| Crystal | Space group | Method | Result | experiment |
|---|---|---|---|---|
| FrNiVF6 | Imma | r2SCAN+U | density of states effective mass for electrons 29 m_0; effective DOS Nc (T = 300 K) 3.9e+21 cm⁻³; gap to the next-higher conduction band in the same spin channel 1.20 eV; hole effective mass mp* 42 m_0; hole DOS mass mdh 26 m_0; 300 K effective density of valence-band states NV 3.3e+21 cm⁻³ | - |
| Cs3Pu2ZrTe6 | C2/m | r2SCAN+rVV10 | density of states effective mass for electrons 4.6 m_0; effective DOS Nc (T = 300 K) 2.5e+20 cm⁻³; gap to the next-higher conduction band in the same spin channel 0.01 eV; hole effective mass mp* 27 m_0; hole DOS mass mdh 12 m_0; 300 K effective density of valence-band states NV 9.8e+20 cm⁻³ | - |
| SrNiP2O7 | P21/c | r2SCAN+U | density of states effective mass for electrons 14 m_0; effective DOS Nc (T = 300 K) 1.3e+21 cm⁻³; gap to the next-higher conduction band in the same spin channel 0.00 eV; hole DOS mass mdh 19 m_0; 300 K effective density of valence-band states NV 2.1e+21 cm⁻³; VB1–VB2 splitting in the spin channel of the VBM 0.00 eV | - |
| cinnabar-type HgSe | P3221 | r2SCAN+rVV10 | density of states effective mass for electrons 0.60 m_0; effective DOS Nc (T = 300 K) 1.2e+19 cm⁻³; E_CB2 − E_CB1 1.88 eV; hole effective mass mp* 1.5 m_0; hole DOS mass mdh 3.8 m_0; 300 K effective density of valence-band states NV 1.9e+20 cm⁻³ | HgSe (zinc blende, F-43m): hole mass 0.78 m_e |